First-principles data

Compound  Symmetry  Functional  Remark  Result
MnCu  P4/nmm  DFT-r2SCAN  -  unit cell volume 51.68 Å³; number of formula units Z 2; volume per atom 12.92 Å³
La3VO6  Cmc21  DFT-r2SCAN  -  unit cell volume 639.6 Å³; number of atoms in the cell 40; volume per atom 15.99 Å³
SrIrZn2  R-3m  SevenNet-0 (machine-learned potential)  -  unit cell volume (hexagonal axes) 252.2 Å³; number of atoms in the cell 12; volume per atom 21.01 Å³
TeBr4  I-43m  r2SCAN+D4  -  volume of the conventional unit cell (Z = 8) 1408 Å³; volume per atom 35.21 Å³
Sc15HfIrSi15O56  C2  DFT-r2SCAN  -  volume of the conventional unit cell (Z = 2) 1632 Å³; volume per atom 9.270 Å³
rocksalt TmAs  Fm-3m  DFT-PBEsol  -  volume of the conventional unit cell 186.4 Å³; number of formula units Z 4
Sr2SnTiO6  Fm-3m  SevenNet-0+D3(BJ) (machine-learned potential)  -  unit cell volume (40 atoms) 513.2 Å³; volume per atom 12.83 Å³
Ba2ZrSnO6  Fm-3m  DFT-r2SCAN  -  unit cell volume 578.3 Å³; number of formula units Z 4; volume per atom 14.46 Å³
InAl2P3  Imm2  PBEsol+D3(BJ)  -  volume of the conventional unit cell 259.8 Å³; number of formula units Z 2; volume per atom 21.65 Å³
C13H15ClO  P-1  r2SCAN+rVV10  -  unit-cell volume 548.4 Å³; number of formula units Z 2
Mo  Fm-3m  DFT-PBE  -  unit-cell volume (4 atoms) 64.00 Å³
Li2Pt3B  P4332  DFT (LDA)  -  volume of the conventional unit cell 301.0 Å³; number of formula units Z 4; volume per atom 12.54 Å³
cubic PbTiO3  Pm-3m  SevenNet-0 (machine-learned potential)  -  volume of the unit cell 62.66 Å³; number of atoms in the cell 5; volume per atom 12.53 Å³
Y2ZrGeSe6  Cm  r2SCAN+rVV10  -  cell volume V (160 atoms) 4258 Å³
MoTe2  P-6m2  rVV10  -  unit cell volume 86.54 Å³; number of atoms in the cell 3
MgMo2Si2  P4/mbm  DFT-r2SCAN  -  volume of the conventional unit cell (10 atoms) 144.9 Å³; volume per atom 14.49 Å³
Cd3Sn2SeTe4  Imm2  PET-MAD-S 1.6 (machine-learned potential)  -  unit cell volume 575.0 Å³; number of atoms in the cell 20
IrNiSi2  Pmn21  MACE-MPA-0 (machine-learned potential)  -  cell volume (Z = 2) 107.6 Å³; volume per atom 13.44 Å³
Y6AgTe3Se2  C2/m  r2SCAN+rVV10  -  unit cell volume 643.4 Å³; number of formula units Z 2
Ra3TeO6  P21/c  DFT-r2SCAN  -  unit-cell volume 710.4 Å³; number of atoms in the cell 40
MoInO4  Cmmm  PET-OMat-S (machine-learned potential)  -  unit cell volume 149.7 Å³; number of formula units Z 2; volume per atom 12.47 Å³
MgCd2RuO6  P21/c  DFT-r2SCAN  -  volume of the conventional unit cell 223.6 Å³; number of formula units Z 2
NiSbTe4  P2/m  DFT-PBEsol  -  unit cell volume 155.6 Å³; number of atoms in the cell 6
MgPd5Al2  I4/mmm  EAM (force field)  doubtful: it relaxed to a cell whose proportions differ from the given one's by over 8%  conventional cell volume (Z = 2) 252.0 Å³
Zn2SnGeO6  C2/m  rigid-ion Morse (force field)  -  unit cell volume 229.9 Å³; number of atoms in the cell 20
fcc Hf  -  DFT-r2SCAN  -  unit cell volume 89.67 Å³; number of atoms in the cell 4
Cu3TaTe2Se2  Cmm2  r2SCAN+rVV10  -  volume of the conventional unit cell 382.7 Å³; number of atoms in the cell 16; volume per atom 23.92 Å³
Sn2MoWO10  Pm  DFT-r2SCAN  -  conventional cell volume 222.2 Å³; number of formula units Z 1
Ti2Sn  P63/mmc  WC  -  unit cell volume 107.3 Å³; number of formula units Z 2; volume per atom 17.88 Å³
CaDyCuSe3  Cmcm  DFT-r2SCAN  -  volume of the unit cell (24 atoms) 556.6 Å³
AgAlGeS4  C2  DFT-r2SCAN  -  volume of the unit cell 950.0 Å³; number of formula units Z 6
LaHTeSe  Pm  WC  -  unit cell volume (Z = 2) 209.9 Å³; volume per atom 26.23 Å³